Computed values

## intermetallic MnGa2Al6 (P-62m), P-62m order with 0% unlike pairs
PBEsol+DMFT results
Sommerfeld constant: 6.696 mJ/(mol K²)